Calculations on CaFeO₂I (space group C2/m, No. 12) with r2SCAN+U yield a principal EFG component Vzz at the I site of 12.5 ×10²¹ V/m², an asymmetry parameter η of the I EFG tensor of 0.81, an abs(CQ) for I of 208 MHz and a highest-frequency I NQR line of 56.8 MHz.
Calculations on LaSc₂ (space group C2/m, No. 12) with r2SCAN yield an average QTAIM atomic volume of La of 34.5 Å³ and an average QTAIM atomic volume of Sc of 25.5 Å³.
With r2SCAN+rVV10, we obtain for ordered ZnTe₀.₅Se₀.₅ (space group I4̄2d, No. 122) (T = 300 K) a κ_lat (a axis) of 12 W m⁻¹ K⁻¹, a b-direction phonon thermal conductivity kph of 12 W m⁻¹ K⁻¹ and a κL,c of 12 W m⁻¹ K⁻¹.
Calculations on AgSbSCl₂ (space group Cmcm, No. 63) with r2SCAN+rVV10 yield an average QTAIM atomic volume of Ag of 20.3 Å³, an average QTAIM atomic volume of Sb of 20.7 Å³, an average QTAIM atomic volume of S of 24.2 Å³ and an average QTAIM atomic volume of Cl of 25.9 Å³.
With r2SCAN+rVV10, we obtain for C₄H₃Br₃N₂ (space group P1̄, No. 2) an average QTAIM atomic volume of C of 8.4 Å³, an average QTAIM atomic volume of H of 6.4 Å³, an average QTAIM atomic volume of N of 13.3 Å³ and an average QTAIM atomic volume of Br of 34.5 Å³.
Calculations on LaRuO₄F (space group C2/m, No. 12) with r2SCAN yield a hull distance of 94 meV atom⁻¹, a cohesive energy of 5.45 eV atom⁻¹ and a density of 4.23 g/cm^3.
Calculations on CaCo₃SnGe (space group P6̄m2, No. 187) with LDA yield a D(E) averaged from about 0.2 eV below to about 0.2 eV above EF of 0.979 states/eV per atom.
With r2SCAN, we obtain for SrCeV₂O₈ (space group I4̄m2, No. 119) an electron band mass of 28.00 m₀.
Calculations on Al₂Ga₂SbAs₃ (space group Pmm2, No. 25) (-0.75% equibiaxial strain in (001)) with GFN1-xTB (tight binding) yield a volume of 23.8 Å^3/atom.
With r2SCAN with HSE06 band edges, we obtain for a hydrogen interstitial defect (Hᵢ) in AgBi₃O₂(PO₄)₂ (space group P1, No. 1) a spectral width of the emission at T = 300 K (h⁺ capture, initial q = 0) of 0.65 eV.
With r2SCAN+U, we obtain for K2Mn3O7 (space group P-1) an electron band mass of 4.60 m₀.
With r2SCAN+rVV10, we obtain for Al₃AsSe₃ (space group Cm, No. 8) a F_vib(50 K) of 40 meV atom⁻¹, a F_vib(100 K) of 37 meV atom⁻¹, a F_vib(200 K) of 20 meV atom⁻¹, a F_vib(600 K) of -129 meV atom⁻¹ and a F_vib(1000 K) of -349 meV atom⁻¹.